Calculated properties

DFT (r2SCAN) run on TiV14W (Cmmm) finished: net moment per formula unit = 1.38 μB
rev-vdW-DF2 run on VNb2Se4Te2 (No. 156) finished: magnetic moment = 0.98 μB/formula unit
hybrid DFT (HSE06) run on Ca2CdP2 (Cmc21) finished: magnetic moment = 0.00 μB per formula unit
vdW-DF-C09 run on MnSnS4 (P2/m) (remark: other calculations of this phase find no net moment) finished: magnetic moment per formula unit = 2.93 μB
DFT (r2SCAN) run on Pb3Sr2 (No. 127) finished: M_tot per f.u. = 0.00 Bohr magnetons
WC run on Ru5NiCo2 (No. 139) (remark: another spin order may be lower) finished: total spin moment = 1.61 μB/formula unit
DFT (r2SCAN) run on Ir8Lu3B6 (No. 69) finished: total spin moment = 0.00 μB/formula unit
DFT (r2SCAN) run on CsNaCu6S4 (Cmcm) finished: magnetic moment per formula unit = 0.00 μB
hybrid DFT (HSE06) run on Cu2SiSe3 (Cc) finished: total magnetic moment per formula unit = 0.00 μB
DFT (r2SCAN) run on TaTiSbO6 (No. 5) finished: magnetic moment = 0.00 μB/formula unit
EV93 run on MnBaSO (No. 11) finished: total magnetic moment per formula unit = 0.00 μB
r²SCAN+rVV10 run on LiGe (No. 86) finished: magnetic moment = 0.00 μB per formula unit
r²SCAN+U run on PdFeTeO6 (No. 102) finished: net moment per formula unit = 4.00 μB
r²SCAN+U run on Ni2MgF6 (No. 136) finished: magnetic moment = 0.00 μB/formula unit
DFT (r2SCAN) run on SnGaCuSe4 (No. 82) finished: net moment = 0.00 μB/formula unit
DFT (r2SCAN) run on Fe4MnVSi2 (No. 123) finished: net magnetic moment = 0.00 μB/formula unit
DFT (r2SCAN) run on IrAlO4 (No. 109) (remark: the magnetic order is undecided) finished: magnetic moment per formula unit = 0.00 μB
DFT (LDA) run on SnCu2Co (No. 123) finished: total magnetic moment = 0.00 μB per formula unit
DFT (r2SCAN) run on Li3MgPt2Sb2 (I-42d) finished: total spin moment = 0.00 μB/formula unit
DFT (r2SCAN) run on TaMg2ON2 (No. 194) finished: magnetic moment = 0.00 μB per formula unit
DFT (r2SCAN) run on Mn2ZnTe4 (No. 227) finished: magnetic moment = 8.00 μB per formula unit
DFT (r2SCAN) run on TmGeO (No. 164) (remark: 4f moments left out) finished: total spin moment per formula unit = 0.00 μB
r²SCAN+U run on CrMnLi2O4 (No. 2) finished: magnetic moment = 0.00 μB per formula unit
DFT (r2SCAN) run on Nd2Ta2O7Cl2 (C2/m) (remark: 4f moments left out) finished: magnetic moment = 0.00 μB/formula unit
r²SCAN+U run on OsCuRb2O6 (No. 139) finished: magnetic moment per formula unit = 0.00 μB
r²SCAN+rVV10 run on Au2MoTi5 (No. 115) finished: net moment per formula unit = 0.00 μB
r²SCAN+rVV10 run on sulvanite-type Cu3TaSe4 (P-43m) finished: magnetic moment per formula unit = 0.00 μB
r²SCAN+rVV10 run on CrAgRb2Cl6 (No. 164) finished: net moment = 0.00 μB/formula unit
DFT (r2SCAN) run on In31TiO32 (I4mm) finished: magnetic moment = 0.00 μB per formula unit
DFT (PBEsol) run on CoW6Mo (No. 187) (remark: another spin order may be lower) finished: total spin moment per formula unit = 0.69 μB
r²SCAN+U run on spinel Mn3ZnLi2O8 finished: magnetic moment = 9.00 μB per formula unit
DFT (r2SCAN) run on FeCoPd2 (P3m1) (remark: another spin order may be lower) finished: magnetic moment = 5.40 μB/formula unit